Computed values

When C2 Sr1 (C2/m, No. 12) (on the lattice of CaC2) is calculated with PBEsol, the avg. NN distance rNN is 1.696 angstrom and the average distance from the Sr site to its 9 nearest neighbors is 2.689 angstrom.